First-principles data

1. Ba-Pt-Zn compound BaPtZn (P-6m2, No. 187): r2SCAN meta-GGA shortest Pt–Zn distance 2.56 Å, shortest Ba–Zn distance 3.44 Å
2. Nb3AuGa2 (Cmmm): r2SCAN meta-GGA Nb–Nb nearest-neighbor distance 2.75 Å, shortest Au–Ga distance 2.78 Å
3. strontium aluminum molybdenum oxide Sr2AlMoO6 (I4/mmm, No. 139): r2SCAN+U shortest Mo–O distance 1.90 Å, shortest Al–O distance 1.91 Å, shortest Sr–O distance 2.73 Å
4. Cs2CuO6Se2 (C2/m, No. 12): r2SCAN meta-GGA shortest Se–O distance 1.67 Å, shortest Cu–O distance 1.93 Å, shortest Cs–O distance 2.91 Å
5. Sr4Ir3C5 (C2/m): r2SCAN meta-GGA C–C nearest-neighbor distance 1.29 Å, shortest Ir–C distance 1.95 Å, shortest Sr–C distance 2.73 Å
6. CoZnSb6 (C2/m): r2SCAN+rVV10 shortest Co–Sb distance 2.52 Å, shortest Zn–Sb distance 2.69 Å
7. strontium manganese phosphide SrMn5P3 (Cmcm, No. 63): r2SCAN meta-GGA shortest Mn–P distance 2.32 Å, shortest Sr–P distance 3.12 Å
8. beta-PbO (Pbcm): r2SCAN+rVV10 shortest Pb–O distance 2.23 Å
9. calcium aluminum germanide Ca2AlGe (Amm2, No. 38): r2SCAN meta-GGA shortest Al–Ge distance 2.58 Å, shortest Ca–Ge distance 3.16 Å, shortest Ca–Al distance 3.20 Å
10. NaAgMnBr4 (Imma): r2SCAN+U+rVV10 shortest Mn–Br distance 2.52 Å, shortest Ag–Br distance 2.85 Å, shortest Na–Br distance 2.89 Å
11. La6RuBr10 (P-1): r2SCAN+rVV10 shortest La–Ru distance 2.58 Å, shortest La–Br distance 2.97 Å
12. Sr-Ca-Pt compound Sr2CaPt2 (P4/mbm, No. 127): r2SCAN meta-GGA Pt–Pt nearest-neighbor distance 2.80 Å, shortest Ca–Pt distance 3.10 Å, shortest Sr–Pt distance 3.20 Å
13. potassium indium molybdenum oxide KInMo2O8 (Pnma, No. 62): r2SCAN meta-GGA shortest Mo–O distance 1.71 Å, shortest In–O distance 2.12 Å, shortest K–O distance 2.66 Å
14. lanthanum nickel germanide LaNiGe2 (Cmmm, No. 65): r2SCAN meta-GGA shortest Ni–Ge distance 2.34 Å, shortest La–Ge distance 3.21 Å
15. As2GeTe3Y6 (C2/m, No. 12): r2SCAN+rVV10 shortest Y–Ge distance 2.85 Å, shortest Y–As distance 2.87 Å, shortest Y–Te distance 3.12 Å
16. O12P2SeTi2 (Cc, No. 9): r2SCAN meta-GGA shortest P–O distance 1.52 Å, shortest Se–O distance 1.62 Å, shortest Ti–O distance 1.83 Å